Simulation summary

Formula, Space group, Method, Daylight through a 10 nm film [%], Width of hyperbolic range [eV], Mean interband ε2 from 800 to 2500 nm
BaCa₃Ni, "Pmn2₁, No. 31", r2SCAN+rVV10, 45, 0.00, 34
PdAu₂Al₆, "Immm, No. 71", r²SCAN, 73, 0.00, 13
BaAg₄Al, "P6̄m2, No. 187", r²SCAN, 48, 0.00, 30
Ba₂LaTeO₆, "I4/m, No. 87", r²SCAN, 96, 0.00, 0.00
BaAgO₂, "P4/mmm, No. 123", r²SCAN, 89, 1.75, 0.30
Ca₂Ag, "P6̄2m, No. 189", r²SCAN, 52, 0.00, 33
CaNi2Si, P63/mmc, r²SCAN, 40, 0.71, 9.9
ScTeSe, "Cmcm, No. 63", r2SCAN+rVV10, 44, 0.83, 1.9
Y3HfZr2N6, C2/m, r²SCAN, 89, 0.00, 6.0
ThGeN, "P2₁/m, No. 11", r²SCAN, 42, 0.60, 1.7
Y₃MgN, "Pmmm, No. 47", r²SCAN, 33, 0.00, 24
Y₅NS₄, "I4/mmm, No. 139", r²SCAN, 73, 0.00, 11
La2NCl, R-3m, r²SCAN, 69, 0.00, 24
La₄SeBr₅, "C2/m, No. 12", r2SCAN+rVV10, 65, 0.31, 17